{"compound": "NiAlCrO4", "space_group": "P4122", "method": "r2SCAN+U", "electrons per atom (filled shells, Ni 3d)": 8.2, "band centre from the valence band top (filled shells, Ni 3d) [eV]": -2.62, "electrons per atom (filled shells, Al 3p)": 0.7, "band centre from the valence band top (filled shells, Al 3p) [eV]": -4.58, "electrons per atom (filled shells, Cr 3d)": 4.1, "band centre from the valence band top (filled shells, Cr 3d) [eV]": -2.14}
{"compound": "Y₂Sc₂Ga₂O", "space_group": "I4/mmm", "method": "r2SCAN meta-GGA", "electrons per atom (filled shells, Ga 4p)": 2.8, "band centre from the Fermi level (filled shells, Ga 4p) [eV]": -1.67, "electrons per atom (filled shells, O 2p)": 4.9, "band centre from the Fermi level (filled shells, O 2p) [eV]": -6.69}
{"compound": "Sr₂Pd₃GaGe₄", "space_group": "P4̄m2", "method": "r2SCAN meta-GGA", "electrons per atom (filled shells, Ge 4s)": 1.5, "band centre from the Fermi level (filled shells, Ge 4s) [eV]": -8.58, "electrons per atom (filled shells, Ge 4p)": 3.0, "band centre from the Fermi level (filled shells, Ge 4p) [eV]": -3.01}
{"compound": "Ba₂Au₄In₃Sn", "space_group": "P4̄m2", "method": "r2SCAN meta-GGA", "electrons per atom (filled shells, Ba 5p)": 6.0, "band centre from the Fermi level (filled shells, Ba 5p) [eV]": -13.86, "electrons per atom (filled shells, Au 5d)": 9.7, "band centre from the Fermi level (filled shells, Au 5d) [eV]": -4.78, "electrons per atom (filled shells, In 5s)": 1.5, "band centre from the Fermi level (filled shells, In 5s) [eV]": -5.45}
{"compound": "BaRhIn5", "space_group": "P4/mmm", "method": "r2SCAN meta-GGA", "electrons per atom (filled shells, In 5p)": 2.0, "band centre from the Fermi level (filled shells, In 5p) [eV]": -2.59}
{"compound": "C₂₆H₂₈N₄O₁₀", "space_group": "P1̄", "method": "r2SCAN+rVV10", "electrons per atom (filled shells, N 2p)": 3.1, "band centre from the valence band top (filled shells, N 2p) [eV]": -4.62}
{"compound": "Sc8GeAs5", "space_group": "I-4", "method": "r2SCAN meta-GGA", "electrons per atom (filled shells, Sc 3d)": 1.9, "band centre from the Fermi level (filled shells, Sc 3d) [eV]": -2.40, "electrons per atom (filled shells, Ge 4s)": 1.4, "band centre from the Fermi level (filled shells, Ge 4s) [eV]": -8.90, "electrons per atom (filled shells, Ge 4p)": 3.4, "band centre from the Fermi level (filled shells, Ge 4p) [eV]": -2.46}
{"compound": "Li₂MnRuO₆", "space_group": "C2", "method": "r2SCAN+U", "electrons per atom (filled shells, Mn 3d)": 4.8, "band centre from the valence band top (filled shells, Mn 3d) [eV]": -4.20, "electrons per atom (filled shells, Ru 4d)": 5.4, "band centre from the valence band top (filled shells, Ru 4d) [eV]": -4.82, "electrons per atom (filled shells, O 2p)": 4.9, "band centre from the valence band top (filled shells, O 2p) [eV]": -3.20}
{"compound": "MoPt₂Ge₂Si", "space_group": "Pmc2₁", "method": "r2SCAN meta-GGA", "electrons per atom (filled shells, Ge 4p)": 2.7, "band centre from the Fermi level (filled shells, Ge 4p) [eV]": -4.40, "electrons per atom (filled shells, Si 3p)": 2.7, "band centre from the Fermi level (filled shells, Si 3p) [eV]": -4.55}
{"compound": "Cs₃Tl₂NpCl₉", "space_group": "P3̄m1", "method": "r2SCAN+U", "electrons per atom (filled shells, Np 5f)": 3.8, "band centre from the valence band top (filled shells, Np 5f) [eV]": -2.06, "electrons per atom (filled shells, Cl 3p)": 5.5, "band centre from the valence band top (filled shells, Cl 3p) [eV]": -2.67}
{"compound": "ScCuGe₂", "space_group": "Cmcm", "method": "r2SCAN meta-GGA", "electrons per atom (filled shells, Sc 3d)": 1.9, "band centre from the Fermi level (filled shells, Sc 3d) [eV]": -2.20, "electrons per atom (filled shells, Cu 3d)": 9.7, "band centre from the Fermi level (filled shells, Cu 3d) [eV]": -4.21, "electrons per atom (filled shells, Ge 4s)": 1.4, "band centre from the Fermi level (filled shells, Ge 4s) [eV]": -9.27}
{"compound": "TlFeBr4", "space_group": "I41/amd", "method": "r2SCAN+U+rVV10", "electrons per atom (filled shells, Tl 6s)": 2.0, "band centre from the valence band top (filled shells, Tl 6s) [eV]": -3.00, "electrons per atom (filled shells, Tl 6p)": 0.8, "electrons per atom (filled shells, Fe 3d)": 5.9, "band centre from the valence band top (filled shells, Fe 3d) [eV]": -5.42, "electrons per atom (filled shells, Br 4p)": 5.4}